{"formula": "LiSrB₃S₆", "sg": "Cc", "xc": "r²SCAN", "electron Fröhlich coupling constant": 3.64, "electron polaron binding energy E_p [meV]": 116, "conduction-band polaron mass [m_0]": 5.5, "Fröhlich α (holes)": 3.45, "binding energy E_pol of a hole polaron [meV]": 108, "polaron-renormalised hole mass [m_0]": 4.3}
{"formula": "Cs5SiP3", "sg": "Pnma", "xc": "r2SCAN+rVV10 and r2SCAN", "electron Fröhlich coupling constant": 3.28, "electron polaron binding energy E_p [meV]": 66, "average longitudinal optical (LO) phonon energy [meV]": 19}
{"formula": "Ba₄BiAsO", "sg": "I4mm", "xc": "r2SCAN+rVV10 and r2SCAN", "electron Fröhlich coupling constant": 1.16, "electron polaron binding energy E_p [meV]": 23, "conduction-band polaron mass [m_0]": 0.31, "Fröhlich α (holes)": 1.41, "binding energy E_pol of a hole polaron [meV]": 28, "polaron-renormalised hole mass [m_0]": 0.48}
{"formula": "CaMg₅Bi₄", "sg": "P-3m1", "xc": "r2SCAN+rVV10 and r2SCAN", "electron Fröhlich coupling constant": 0.471, "electron polaron binding energy E_p [meV]": 11, "conduction-band polaron mass [m_0]": 0.28, "Fröhlich α (holes)": 0.468, "binding energy E_pol of a hole polaron [meV]": 11, "average longitudinal optical (LO) phonon energy [meV]": 23}
{"formula": "MgTiNi₂Sb₂", "sg": "I-42d", "xc": "r²SCAN", "electron Fröhlich coupling constant": 0.271, "electron polaron binding energy E_p [meV]": 8.7, "conduction-band polaron mass [m_0]": 1.2, "Fröhlich α (holes)": 0.189, "binding energy E_pol of a hole polaron [meV]": 6.1, "polaron-renormalised hole mass [m_0]": 0.72}
{"formula": "Ca₄SbPO", "sg": "I4mm", "xc": "r²SCAN", "electron Fröhlich coupling constant": 1.05, "electron polaron binding energy E_p [meV]": 36, "conduction-band polaron mass [m_0]": 0.36, "Fröhlich α (holes)": 1.36, "binding energy E_pol of a hole polaron [meV]": 47, "polaron-renormalised hole mass [m_0]": 0.65}
{"formula": "ZnS", "sg": "P3m1", "xc": "r²SCAN", "electron Fröhlich coupling constant": 0.526, "electron polaron binding energy E_p [meV]": 22, "conduction-band polaron mass [m_0]": 0.21, "average longitudinal optical (LO) phonon energy [meV]": 42}
{"formula": "KB₅O₆(OH)₄·2H₂O", "sg": "Aea2", "xc": "r2SCAN+rVV10 and r2SCAN", "electron Fröhlich coupling constant": 3.09, "electron polaron binding energy E_p [meV]": 196, "conduction-band polaron mass [m_0]": 1.1, "Fröhlich α (holes)": 11.0, "average longitudinal optical (LO) phonon energy [meV]": 61}
{"formula": "CoAlO₃", "sg": "R-3", "xc": "r2SCAN+U", "electron Fröhlich coupling constant": 1.77, "electron polaron binding energy E_p [meV]": 167, "conduction-band polaron mass [m_0]": 3.1, "average longitudinal optical (LO) phonon energy [meV]": 93}
{"formula": "wurtzstannite Cu₂ZnGeS₄", "xc": "r²SCAN", "electron Fröhlich coupling constant": 0.239, "electron polaron binding energy E_p [meV]": 8.8, "conduction-band polaron mass [m_0]": 0.21, "Fröhlich α (holes)": 0.478, "binding energy E_pol of a hole polaron [meV]": 18, "average longitudinal optical (LO) phonon energy [meV]": 37}
{"formula": "MgNiO₃", "sg": "R-3", "xc": "r2SCAN+U", "electron Fröhlich coupling constant": 1.80, "electron polaron binding energy E_p [meV]": 127, "Fröhlich α (holes)": 1.68, "binding energy E_pol of a hole polaron [meV]": 118, "average longitudinal optical (LO) phonon energy [meV]": 69}
{"formula": "BaZnO₂", "sg": "Pnma", "xc": "r²SCAN", "electron Fröhlich coupling constant": 1.96, "electron polaron binding energy E_p [meV]": 103, "conduction-band polaron mass [m_0]": 0.63, "average longitudinal optical (LO) phonon energy [meV]": 51}
{"formula": "AgIn(SeO₄)₂", "sg": "C2/m", "xc": "r²SCAN", "electron Fröhlich coupling constant": 2.42, "electron polaron binding energy E_p [meV]": 93, "conduction-band polaron mass [m_0]": 0.67, "average longitudinal optical (LO) phonon energy [meV]": 37}
{"formula": "cubic RuSe₂", "xc": "r²SCAN", "electron Fröhlich coupling constant": 0.143, "electron polaron binding energy E_p [meV]": 5.1, "conduction-band polaron mass [m_0]": 0.33, "Fröhlich α (holes)": 0.281, "binding energy E_pol of a hole polaron [meV]": 10, "polaron-renormalised hole mass [m_0]": 1.3}
{"formula": "AgSO₃F", "sg": "P2₁", "xc": "r²SCAN", "electron Fröhlich coupling constant": 3.76, "electron polaron binding energy E_p [meV]": 117, "conduction-band polaron mass [m_0]": 1.3, "Fröhlich α (holes)": 12.2, "average longitudinal optical (LO) phonon energy [meV]": 29}
{"formula": "Ag₂Ga₂Se₃S", "sg": "C2", "xc": "r²SCAN", "electron Fröhlich coupling constant": 0.331, "electron polaron binding energy E_p [meV]": 8.8, "conduction-band polaron mass [m_0]": 0.13, "Fröhlich α (holes)": 0.669, "binding energy E_pol of a hole polaron [meV]": 18, "average longitudinal optical (LO) phonon energy [meV]": 26}